First-principles data

Task: estimate the RPA+ on r2SCAN's orbitals result for interstitial K (Kᵢ) diffusion in ordered zinc blende As₂GaIn (charge state +1).
Answer: migration barrier in all three dimensions 1.01 eV

Q: What does HSE06 with spin–orbit coupling give for holes in Y2ZrO5 (space group Pnma)?
A: The Seebeck coefficient α for a doping density of 1e+18/cm³ at room temperature is 534 μV K⁻¹, the Seebeck coefficient α for a doping density of 1e+19/cm³ at room temperature is 340 μV K⁻¹, the Seebeck coefficient α for a doping density of 1e+20/cm³ at room temperature is 175 μV K⁻¹ and the Seebeck coefficient α for a doping density of 1e+21/cm³ at room temperature is 84 μV K⁻¹.